Compound & Space group & Method & Electron effective mass for density of states calculations [m_e] & Effective density of states at the conduction band edge at room temperature [cm⁻³] & Energy difference from the first conduction band to the next with the same spin [eV] & Effective mass of holes [m_e] & Valence band DOS mass [m_e] & VB effective density of states at room temperature [cm⁻³] \\
\hline
CaMn3Cl8 & R-3m & r2SCAN+U+rVV10 & 4.7 & 2.6e+20 & 0.00 & 4.4 & 8.0 & 5.6e+20 \\